First-principles data

formula & symmetry & functional & remark & highest optical phonon frequency at Γ [cm-1] \\
\hline
PbBi$_{2}$S$_{4}$ & R$\bar{3}$m & DFT-r2SCAN & without LO-TO splitting & 256 \\